tetragonal Ba2HoO3Cl [P4/nmm] | r²SCAN | m_e* in the ab plane 0.54 m0 | effective electron mass in the c direction 3.5 m0
orthorhombic Ba2CuPaS5 [Cmc21] | r²SCAN+rVV10 | electron effective mass along a 4.8 m0 | effective electron mass in the c direction 18 m0